First-principles data

TM gives Al2BAs3 (space group Imm2) a unit cell volume (Z = 2) of 231.9 Å³.
LDA predicts that hexagonal WMo2Se2Te4 (space group P-6m2) has a unit cell volume of 208.9 Å³ and a number of atoms in the cell of 9.
r²SCAN predicts that cubic Mg3Y2P4 (space group P-43m) has a unit cell volume of 240.8 Å³ and a number of formula units Z of 1.
MACE-MPA-0 (machine-learned potential) predicts that hexagonal LuHgPb (space group P63/mmc) has a unit cell volume of 158.3 Å³ and a number of formula units Z of 2.